First-principles data

Calculations on Sr7Pt3 (P63mc) with r²SCAN, with independent particles yield a film's extinction coefficient k at 365 nm of 1.57 and a film's refractive index n at 365 nm of 1.87.

Calculations on SrAl2P2O8F2 (P2_12_12_1) with DFT (r2SCAN) yield a vibrational free energy (50 K) of 92 meV/atom, a vibrational free energy (100 K) of 91 meV/atom, a vibrational free energy (200 K) of 85 meV/atom, a vibrational free energy (298 K) of 73 meV/atom, a vibrational free energy (600 K) of 4 meV/atom and a vibrational free energy (1000 K) of -138 meV/atom.

Calculations on hole-type charge carriers in double perovskite MoMgBa2O6 with HSE06 with spin–orbit coupling yield a Seebeck coefficient at 300 K (doping 1e+18 per cm³) of 750 μV/K, a Seebeck coefficient at 300 K (doping 1e+19 per cm³) of 552 μV/K, a Seebeck coefficient at 300 K (doping 1e+20 per cm³) of 355 μV/K and a Seebeck coefficient at 300 K (doping 1e+21 per cm³) of 169 μV/K.

With r²SCAN with HSE06 band edges, we obtain for a Si substitutional on B (SiB) in MoPr2B2O9 (P-1) (atomic position 2i: 0.24, 0.75, 0.84) (remark: 4f levels left out) a transition level above valence band (+1/0) of 3.41 eV and a transition level below conduction band (+1/0) of 1.33 eV.

With DFT (r2SCAN), we obtain for Ba6Y2PtRu3O18 (P3m1) an electrons per atom (filled shells, Ba 5p) of 5.9, a band centre from the valence band top (filled shells, Ba 5p) of -12.16 eV, an electrons per atom (filled shells, Y 4d) of 1.3, a band centre from the valence band top (filled shells, Y 4d) of -3.77 eV, an electrons per atom (filled shells, Pt 5d) of 7.5 and a band centre from the valence band top (filled shells, Pt 5d) of -4.34 eV.

With r²SCAN+U, we obtain for Na3Sc2MoO6 (C2/m) a volume of 11.7 Å³ per atom.

With DFT (r2SCAN), we obtain for the (10-10) surface of Y2In (P63/mmc) (ending in YIn over 2 Y) a surface energy of 1.16 J/m².

With DFT (r2SCAN), we obtain for Cs2CeBr6 (P-3m1) a calculated band gap of 1.37 eV.

With DFT (r2SCAN), we obtain for Ru3MnHf4 (P4/mmm) a mean interband ε2 from 800 to 2500 nm of 15.

Calculations on Ga2In4Mg5 (Pbam) with DFT (r2SCAN) yield a mean Bader charge (Mg) of 1.47 e, a mean Bader charge (In) of -1.03 e and a mean Bader charge (Ga) of -1.62 e.

Calculations on Fe2Ge (I4/mmm) with r²SCAN with spin–orbit coupling yield a spin magnetisation of 1.61 T.

Calculations on O vacancy in monoclinic AlNbO4 (C2/m) (site 4i at 0.14 0 0.03) with hybrid DFT (HSE06) (remark: further charges may be stable) yield a transition level above valence band (+2/+1) of 3.99 eV, a transition level below conduction band (+2/+1) of 1.13 eV, a transition level above valence band (+1/0) of 4.22 eV, a transition level below conduction band (+1/0) of 0.89 eV, a transition level above valence band (0/-1) of 4.69 eV and a transition level below conduction band (0/-1) of 0.42 eV.

Calculations on Mn7SiSb2 (I4mm) with DFT (r2SCAN) yield a net moment of 0.25 μB per atom.

Calculations on Fe2WO6 (P42/mnm) with r²SCAN+U yield a shear modulus of 101 GPa and a Young's modulus of 262 GPa.

Calculations on MnZn2F6 (C2/m) with r²SCANh yield an energy of formation of -2.74 eV per atom.

With r²SCAN+rVV10, we obtain for C10H12BrNO3 (P2_1) a bulk over shear modulus of 2.13, a longitudinal sound speed of 3.48 km/s, a transverse sound speed of 1.87 km/s, a mean sound speed of 2.09 km/s, a Debye temperature of 293 K and a minimum lattice thermal conductivity of 0.89 W/(m K).